Task: estimate the DFT (r2SCAN) result for the (102) surface of CuTaS3 (space group Pnma) (ending in S over S, from the bulk band edges).
Answer: surface electron affinity 5.22 eV

Task: estimate the G0W0 from r2SCAN (with r2SCAN's spin-orbit coupling added) result for monoclinic TlNbI3Br2Cl (space group No. 9).
Answer: calculated least direct gap by G0W0 with spin-orbit coupling 1.50 eV and calculated excess of the least direct gap over the band gap by G0W0 with spin-orbit coupling 0.00 eV